DFT results

| crystal | space group | theory | result |
|---|---|---|---|
| tetragonal RbZn₂AsSe | #119 | DFT-PBE | unit cell volume 296.4 Å³; number of atoms in the cell 10 |
| tetragonal TiCd₂Sn | #123 | DFT (r2SCAN) | unit cell volume (Z = 1) 80.10 Å³; volume per atom 20.02 Å³ |
| tetragonal MgSc₂In | #123 | PET-OMat-S (machine-learned potential) | unit cell volume (Z = 1) 90.23 Å³; volume per atom 22.56 Å³ |
| InGaScAlO6 | Cm | DFT-PBE | unit cell volume (Z = 2) 237.2 Å³ |
| Ga8N7As | F-43m | DFT-PBE | unit cell volume 836.9 Å³; number of atoms in the cell 64 |
| cubic Cd₄Se₃S | #215 | DFT-PBEsol | unit cell volume 218.7 Å³; number of formula units Z 1 |
| tetragonal ZrS₂ | #137 | MACE-MPA-0 (machine-learned potential) | unit cell volume 126.3 Å³; number of formula units Z 2; volume per atom 21.05 Å³ |
| 1T-PdSe₂ | - | DFT (r2SCAN) | unit cell volume 61.55 Å³; number of atoms in the cell 3 |
| triclinic NaReO₃ | #2 | DFT (r2SCAN) | unit cell volume (Z = 2) 126.3 Å³; volume per atom 12.63 Å³ |
| cubic Mg₂NiZn | #225 | hybrid DFT (HSE06) | unit cell volume 249.2 Å³; number of atoms in the cell 16 |
| orthorhombic SrPdFeAs₂ | #22 | DFT (r2SCAN) | unit cell volume (Z = 4) 405.4 Å³ |
| tetragonal BeAu₂GeSe₄ | #82 | DFT (r2SCAN) | unit cell volume (16 atoms) 363.4 Å³ |
| trigonal Ni₃Ga₂Al | #164 | DFT (LDA) | unit cell volume (6 atoms) 68.74 Å³ |
| rhombohedral Mg₁₃GeO₁₂ | #166 | DFT (r2SCAN) | unit cell volume (hexagonal axes) 1552 Å³; number of atoms in the cell 156 |
| WC-type ZrS | - | DFT (r2SCAN) | unit cell volume 35.79 Å³; number of formula units Z 1 |
| rhombohedral NaAlSnP₂ | #160 | r2SCAN+rVV10 | unit cell volume (hexagonal axes) 350.7 Å³; number of formula units Z 3 |
| tetragonal MnNi₂In₃ | #123 | hybrid DFT (HSE06) | unit cell volume (6 atoms) 99.97 Å³ |
| monoclinic Co₂Sc₂Se₅ | #8 | r2SCAN+rVV10 | unit cell volume (108 atoms) 2433 Å³ |
| BaLaZn2Si2 | P-3m1 | DFT (r2SCAN) | unit cell volume (6 atoms) 147.7 Å³; volume per atom 24.62 Å³ |
| Pt3Nb2S8 | P-3m1 | PET-MAD-S 1.6+D3(BJ) (machine-learned potential) | unit cell volume 307.2 Å³; number of formula units Z 1 |
| cubic Ta₃Ni | #223 | DFT (r2SCAN) | unit cell volume (Z = 2) 129.9 Å³ |
| triclinic CaAg₂VO₄ | #2 | r2SCAN+U | unit cell volume 264.0 Å³; number of formula units Z 2 |
| CaNiSi2 | P63/mmc | DFT (r2SCAN) | unit cell volume 137.7 Å³; number of atoms in the cell 8 |
| tetragonal GeSc₂Te₄ | #119 | DFT (r2SCAN) | unit cell volume 408.4 Å³; number of formula units Z 2 |